GGA-PBEsol gives Rh7Li (Fm-3m) a bulk modulus K of 252 GPa. r2SCAN shifted to the HSE06 gap gives monoclinic NbLiSe3 (Cc) a refractive index extrapolated to infinite wavelength of 3.19, an electronic part of the relative permittivity (εel) of 10.1, an index of refraction at 589 nm of 3.02, a long-wavelength birefringence of 1.416, a birefringence value (Δn) at λ = 589 nm of 0.417 and a direct absorption edge (α = 1 μm⁻¹) of 1.25 eV.